Simulation summary

According to r²SCAN, rhombohedral Cs4Au7Sn2 [R-3m] has an elastic tensor component C11 of 58.5 GPa, an elastic tensor component C12 of 31.0 GPa, an elastic tensor component C13 of 26.8 GPa, an elastic tensor component C33 of 64.1 GPa, an elastic tensor component C44 of 13.7 GPa and an elastic tensor component C14 of -5.3 GPa. According to r²SCAN, Pd5Zn4In [P4/mmm] (remark: elastically unstable) has an elastic tensor component C11 of 158 GPa, an elastic tensor component C12 of 166 GPa, an elastic tensor component C13 of 136 GPa, an elastic tensor component C33 of 195 GPa, an elastic tensor component C44 of 74.5 GPa and an elastic tensor component C66 of 75.0 GPa. At the r²SCAN level, La3MgC [C2/m] shows an elastic tensor component C11 of 68.6 GPa, an elastic tensor component C12 of 19.6 GPa, an elastic tensor component C13 of 24.3 GPa, an elastic tensor component C22 of 79.7 GPa, an elastic tensor component C23 of 25.6 GPa and an elastic tensor component C33 of 44.0 GPa. At the r²SCAN level, KSrVO4 [Pnma] (remark: elastically unstable) shows an elastic tensor component C44 of -23.2 GPa, an elastic tensor component C55 of 34.4 GPa and an elastic tensor component C66 of 29.8 GPa. At the r²SCAN+U level, Cu3MnO6 [Cmmm] shows an elastic tensor component C11 of 246 GPa, an elastic tensor component C12 of 124 GPa, an elastic tensor component C13 of 124 GPa, an elastic tensor component C22 of 376 GPa, an elastic tensor component C23 of 128 GPa and an elastic tensor component C33 of 307 GPa. According to r²SCAN, Lu3Cu4Ge4 [Immm] has an elastic tensor component C11 of 215 GPa, an elastic tensor component C12 of 75.6 GPa, an elastic tensor component C13 of 56.1 GPa, an elastic tensor component C22 of 194 GPa, an elastic tensor component C23 of 62.5 GPa and an elastic tensor component C33 of 223 GPa. At the r²SCAN level, rhombohedral W3Mn20C6 [R-3m] shows an elastic tensor component C11 of 273 GPa, an elastic tensor component C12 of 47.4 GPa, an elastic tensor component C13 of 85.3 GPa, an elastic tensor component C33 of 316 GPa, an elastic tensor component C44 of 90.0 GPa and an elastic tensor component C14 of 15.0 GPa. At the r²SCAN+U level, triclinic MgCr2O2(PO4)2 [P-1] shows an elastic tensor component C11 of 206 GPa, an elastic tensor component C12 of 46.8 GPa, an elastic tensor component C13 of 70.4 GPa, an elastic tensor component C22 of 265 GPa, an elastic tensor component C23 of 72.6 GPa and an elastic tensor component C33 of 250 GPa. At the r²SCAN+rVV10 level, monoclinic Ba3ScP3 [P21/c] shows an elastic tensor component C11 of 70.4 GPa, an elastic tensor component C12 of 28.2 GPa, an elastic tensor component C13 of 33.7 GPa, an elastic tensor component C22 of 55.1 GPa, an elastic tensor component C23 of 25.0 GPa and an elastic tensor component C33 of 63.0 GPa. According to r²SCAN, NaB3O3(OH)4 [C2/c] has an elastic tensor component C46 of 1.8 GPa. At the r²SCAN level, orthorhombic Zr2Ag2In [Cmmm] shows an elastic tensor component C44 of 18.7 GPa, an elastic tensor component C55 of 35.3 GPa and an elastic tensor component C66 of 64.7 GPa. According to r²SCAN+rVV10, tetragonal Y2ZrSb3 [I4/mmm] has an elastic tensor component C11 of 131 GPa, an elastic tensor component C12 of 75.4 GPa, an elastic tensor component C13 of 19.4 GPa, an elastic tensor component C33 of 192 GPa, an elastic tensor component C44 of 29.0 GPa and an elastic tensor component C66 of 83.3 GPa. According to r²SCAN+rVV10, Ba2BiAs2 [Cmmm] (remark: elastically unstable) has an elastic tensor component C11 of 72.3 GPa, an elastic tensor component C12 of 27.8 GPa, an elastic tensor component C13 of 28.8 GPa, an elastic tensor component C22 of 77.8 GPa, an elastic tensor component C23 of 30.1 GPa and an elastic tensor component C33 of 63.1 GPa. According to r²SCAN+U, Fe3O2F4 [C2] has an elastic tensor component C11 of 233 GPa, an elastic tensor component C12 of 68.6 GPa, an elastic tensor component C13 of 110 GPa, an elastic tensor component C22 of 323 GPa, an elastic tensor component C23 of 74.5 GPa and an elastic tensor component C33 of 232 GPa. According to r²SCAN, tetragonal Sr5Au2Bi [I4/mcm] has an elastic tensor component C11 of 53.6 GPa, an elastic tensor component C12 of 20.1 GPa, an elastic tensor component C13 of 23.3 GPa, an elastic tensor component C33 of 36.8 GPa, an elastic tensor component C44 of 16.6 GPa and an elastic tensor component C66 of 15.3 GPa. At the r²SCAN level, HfZnGaAl [Pmmm] shows an elastic tensor component C44 of 86.6 GPa, an elastic tensor component C55 of 77.6 GPa and an elastic tensor component C66 of 80.1 GPa. At the r²SCAN level, kukharenkoite-(La) (Ba2La(CO3)3F) shows an elastic tensor component C46 of -7.7 GPa. According to r²SCAN, Ni3IrGa4 [I4/mmm] has an elastic tensor component C11 of 279 GPa, an elastic tensor component C12 of 111 GPa, an elastic tensor component C13 of 171 GPa, an elastic tensor component C33 of 216 GPa, an elastic tensor component C44 of 91.7 GPa and an elastic tensor component C66 of 26.9 GPa. At the r²SCAN level, orthorhombic PdSi2P3 [Imm2] shows an elastic tensor component C11 of 190 GPa, an elastic tensor component C12 of 45.0 GPa, an elastic tensor component C13 of 76.4 GPa, an elastic tensor component C22 of 200 GPa, an elastic tensor component C23 of 88.2 GPa and an elastic tensor component C33 of 173 GPa. According to r²SCAN, trigonal Ta3V8In [P3m1] has an elastic tensor component C11 of 271 GPa, an elastic tensor component C12 of 142 GPa, an elastic tensor component C13 of 146 GPa, an elastic tensor component C33 of 256 GPa, an elastic tensor component C44 of 51.8 GPa and an elastic tensor component C14 of -1.3 GPa. According to r²SCAN, trigonal MoMn8Ru3 [P3m1] has an elastic tensor component C11 of 273 GPa, an elastic tensor component C12 of 59.5 GPa, an elastic tensor component C13 of 60.9 GPa, an elastic tensor component C33 of 302 GPa, an elastic tensor component C44 of 83.2 GPa and an elastic tensor component C14 of 2.3 GPa. At the r²SCAN level, tetragonal Y3Ru2In [P4/mmm] shows an elastic tensor component C11 of 168 GPa, an elastic tensor component C12 of 51.9 GPa, an elastic tensor component C13 of 68.8 GPa, an elastic tensor component C33 of 111 GPa, an elastic tensor component C44 of 41.3 GPa and an elastic tensor component C66 of 41.1 GPa. According to r²SCAN, hexagonal Hf2CSb [P63/mmc] has an elastic tensor component C11 of 199 GPa, an elastic tensor component C12 of 138 GPa, an elastic tensor component C13 of 110 GPa, an elastic tensor component C33 of 270 GPa and an elastic tensor component C44 of 114 GPa. At the r²SCAN level, monoclinic Ca2ZnIrO6 [C2/m] shows an elastic tensor component C46 of -2.1 GPa. According to r²SCAN, rhombohedral thallous iodate [R3m] has an elastic tensor component C11 of 55.4 GPa, an elastic tensor component C12 of 24.3 GPa, an elastic tensor component C13 of 18.2 GPa, an elastic tensor component C33 of 30.0 GPa, an elastic tensor component C44 of 16.3 GPa and an elastic tensor component C14 of 2.4 GPa. At the r²SCAN level, cubic Mg3Zr3N [Fd-3m] shows an elastic tensor component C11 of 182 GPa, an elastic tensor component C12 of 53.4 GPa and an elastic tensor component C44 of 49.8 GPa. At the r²SCAN level, CmSi2 [I41/amd] shows an elastic tensor component C11 of 125 GPa, an elastic tensor component C12 of 54.0 GPa, an elastic tensor component C13 of 74.8 GPa, an elastic tensor component C33 of 137 GPa, an elastic tensor component C44 of 38.3 GPa and an elastic tensor component C66 of 64.1 GPa. According to r²SCAN, orthorhombic MgAuO2 [Cmmm] has an elastic tensor component C11 of 265 GPa, an elastic tensor component C12 of 71.8 GPa, an elastic tensor component C13 of 31.1 GPa, an elastic tensor component C22 of 341 GPa, an elastic tensor component C23 of 135 GPa and an elastic tensor component C33 of 297 GPa. According to r²SCAN, Ca2Ni15Zn2 [R-3m] has an elastic tensor component C11 of 243 GPa, an elastic tensor component C12 of 102 GPa, an elastic tensor component C13 of 89.1 GPa, an elastic tensor component C33 of 283 GPa, an elastic tensor component C44 of 63.0 GPa and an elastic tensor component C14 of -3.1 GPa. At the r²SCAN level, triclinic KSb2(PO4)(SO4)2 [P-1] shows an elastic tensor component C24 of -3.0 GPa, an elastic tensor component C25 of 2.6 GPa, an elastic tensor component C26 of 5.4 GPa, an elastic tensor component C34 of -6.0 GPa, an elastic tensor component C35 of -4.2 GPa and an elastic tensor component C36 of 0.2 GPa. At the r²SCAN+rVV10 level, C12H12N2O3S [P-1] shows an elastic tensor component C44 of 9.3 GPa, an elastic tensor component C55 of 8.2 GPa, an elastic tensor component C66 of 6.2 GPa, an elastic tensor component C14 of -1.4 GPa, an elastic tensor component C15 of -0.1 GPa and an elastic tensor component C16 of 0.7 GPa. At the r²SCAN+rVV10 level, trigonal CsHgCl3 [P32] shows an elastic tensor component C11 of 28.2 GPa, an elastic tensor component C12 of 11.4 GPa, an elastic tensor component C13 of 13.3 GPa, an elastic tensor component C33 of 27.6 GPa, an elastic tensor component C44 of 10.0 GPa and an elastic tensor component C14 of 0.3 GPa.